First-principles data

Calculations on CoAsTe (Pbca) with r2SCAN+rVV10 yield a bulk modulus of 117 GPa.

Calculations on La at the Hg position (La_Hg) in stannite-type Cu2HgSnTe4 with r2SCAN+rVV10 with HSE06 band edges yield a transition level above valence band (+1/0) of 0.38 eV and a transition level below conduction band (+1/0) of 0.01 eV.